DFT results

We ran r²SCAN+rVV10 on K2HfMo3Se6S2 (P-6m2) and found that its mean atomic volume is 24.2 Å³/atom. When ZrGeTe3Se (Cmc21) is calculated with r²SCAN+rVV10 (remark: without LO-TO splitting), the highest-frequency Γ mode without LO–TO splitting is 249 1/cm. We ran r²SCAN+U on Li2MnFeB2O6 (Cc) and found that its hull distance is 2 meV/atom and its ρ is 3.39 g/cm^3. We ran HSE06 on Sc2LuN3 (Immm) and found that its net spin moment is 0.00 μ_B/atom.